First-principles data

Formula & Symmetry & Case & Method & Remark & Result \\
\hline
trigonal BaSb₂O₆(112̄0)/TiO₂(100) (P4₂/mnm) stack & - & - & r²SCAN+rVV10 with HSE06 band edges & - & valence band step from the substrate to the film -1.51 eV; conduction band step from the substrate to the film -0.0209 eV \\
PbNb3S6 & P63/mcm & holes & HSE06+SOC & - & Seebeck coefficient at 900 K and a carrier concentration of 1e+18 cm⁻³ 34 μV/K; Seebeck coefficient at 900 K and a carrier concentration of 1e+19 cm⁻³ 34 μV/K; Seebeck coefficient at 900 K and a carrier concentration of 1e+20 cm⁻³ 33 μV/K; Seebeck coefficient at 900 K and a carrier concentration of 1e+21 cm⁻³ 26 μV/K \\
MoIr₃ & P6₃/mmc & - & hybrid DFT (HSE06) & without LO-TO splitting & top zone-centre optical mode 216 cm⁻¹ \\
ZrMnP & Pnma & - & DFT (r2SCAN) & - & a-axis thermal pressure coefficient at room temperature 4.8 MPa/K; compressive thermal stress along b per unit temperature rise in a fixed cell at room temperature 4.9 MPa/K; ∂Pc/∂T at constant strain at room temperature 4.5 MPa/K \\
HfZr₂Se₃S₃ & P1 & - & rVV10 & - & lowest zone-center optical phonon frequency (negative if imaginary) 55.29 cm⁻¹ \\
Ag₄Hg₃Sn₂Se₉ & P1 & electrons as charge carriers & r²SCAN+SOC & The undoped crystal's own electrons and holes change the coefficient by 10 μV/K or more up to 10¹⁸ per cm³ at 900 K, and the second set's often at heavier doping and lower temperature too. Those values hang on the gap, and on giving electrons and holes the same relaxation time. r2SCAN usually makes a gap too narrow. HSE06 gives these bands a gap of 0.95 eV & Seebeck coefficient at 900 K and a carrier concentration of 1e+18 cm⁻³ -271 μV/K; Seebeck coefficient at 900 K and a carrier concentration of 1e+19 cm⁻³ -216 μV/K; Seebeck coefficient at 900 K and a carrier concentration of 1e+20 cm⁻³ -88 μV/K \\
Ti₄V₂O₉ & Cc & - & r²SCAN+U & - & root-mean-square displacement of titanium atoms along a at 298 K 0.065 Å; b-axis RMS displacement of Ti at 298 K 0.065 Å; root-mean-square displacement of titanium along the c axis at 298 K 0.063 Å; root-mean-square displacement of vanadium atoms along a at 298 K 0.062 Å; b-axis RMS displacement of V at 298 K 0.062 Å; root-mean-square displacement of vanadium along the c axis at 298 K 0.063 Å \\
SrCa2Ga3 & Cmmm & - & DFT (r2SCAN) & - & nearest-neighbour bond length d(Ca–Ga) 3.14 Å; nearest-neighbour bond length d(Sr–Ga) 3.23 Å \\
MgAuAl₄ & C2/m & - & WC & - & density of states within about 0.2 eV of the Fermi energy 0.365 states/eV per atom \\
Sr₂CaPt₄Ga₃ & P4̄m2 & - & DFT (r2SCAN) & - & reflectance at 450 nm 37 %; reflectance at 550 nm 49 %; reflectance at 633 nm 52 %; reflectance at 650 nm 54 % \\
AlIrV₂O₈ & C2/m & - & r²SCAN+U & - & ΔHf -2.23 eV per atom \\
NbMnPd4 & C2/m & - & DFT (r2SCAN) & - & EFG Vzz (Nb) 1.97 ×10²¹ V/m²; asymmetry parameter of the electric field gradient at Nb 0.92; magnitude of the Nb quadrupole coupling constant 15.2 MHz; highest pure quadrupole resonance frequency of niobium 2.36 MHz; EFG Vzz (Mn) 2.26 ×10²¹ V/m²; asymmetry parameter of the electric field gradient at Mn 0.77 \\
cubic La₂O₃(110) with a cubic SrTl(110) overlayer & - & - & r²SCAN+rVV10 & - & shortest interatomic distance across the interface 2.43 Å; potential step due to the interface dipole 2.11 eV \\
C6H4IN3 & P21/c & - & r²SCAN+rVV10 & - & CBM effective mass 2.30 m_0 \\
Ba2SnBi2 & Cmc21 & - & r²SCAN+rVV10 shifted to the HSE06 gap & - & static index of refraction (electronic only) 4.01; electronic part of the relative permittivity (εel) 16.1; index of refraction at 589 nm 4.16; Δn (long-wavelength limit) 0.454; optical anisotropy Δn (589 nm) 0.425; photon energy at which the direct absorption coefficient reaches 1 μm⁻¹ 0.61 eV \\
Rb₃Ca₂BiO₆ & C2/m & - & DFT (r2SCAN) & - & G-modulus 41.7 GPa; Young's modulus E 105 GPa; negative ratio of transverse to axial strain 0.26; D_calc 5.26 g/cm^3; bulk modulus B 73.7 GPa; universal anisotropy factor AU 0.47 \\
YPdGeSi & Cmcm & (001) surface & r²SCAN+rVV10 & - & surface energy per unit area 1.33 J/m2 \\
PdAgZnTl & F4̄3m & - & DFT-PBEsol & - & stiffness matrix element C44 19.59 GPa; Poisson's ratio from the Hill-averaged bulk and shear moduli 0.467 \\
MgZn7O8 & Cm & electrons & r²SCAN+SOC & - & max. power factor/τ (T = 300 K) 1.9 ×10¹⁰ W/(m K² s); max. power factor/τ (T = 600 K) 5.3 ×10¹⁰ W/(m K² s); max. power factor/τ (T = 900 K) 9.6 ×10¹⁰ W/(m K² s) \\
sinoite (Si₂ON₂) & - & Sb_{Si}, in the growth that favours it most & r²SCAN with HSE06 band edges & further charges may be stable & E_form at the VBM (q = +1) 2.12 eV; E_form at the VBM (q = 0) 4.92 eV; E_form at the VBM (q = -1) 8.49 eV; E_form at the VBM (q = -2) 14.25 eV; E_form at the VBM (q = -3) 19.90 eV \\
MnVP₂O₇ & C2 & at 300 K & r²SCAN+U & - & median group velocity of heat-carrying phonons 3.2 km/s \\
GdTbAg₂Te₄ & Cmm2 & - & hybrid DFT (HSE06) & 4f levels left out & calculated direct gap Eg^dir 1.50 eV; calculated fundamental gap including spin–orbit effects 1.43 eV \\
CoNiCu₃(110) surface & I4mm & 3.5 Å film & DFT-PBEsol & - & surface energy per unit area 2.20 J/m2 \\
CaC₄O₄ & I4₁/amd & electrons as charge carriers & HSE06+SOC & - & max. power factor/τ (T = 300 K) 13 ×10¹⁰ W/(m K² s); max. power factor/τ (T = 600 K) 25 ×10¹⁰ W/(m K² s); max. power factor/τ (T = 900 K) 29 ×10¹⁰ W/(m K² s) \\